Computed values

r2SCAN+rVV10 gives LaSb3S6 in P21/m, monoclinic a total spin moment of 0.00 μB/formula unit. r²SCAN gives Y5Si4 in P21/c, monoclinic a total spin moment of 0.41 μB/formula unit. r²SCAN gives PbHfF6 in Cmme, orthorhombic a total spin moment of 0.00 μB/formula unit. r2SCAN+U predicts that SrCa7Mn6Ti2O20 in P1, triclinic has a total spin moment of 16.00 μB/formula unit.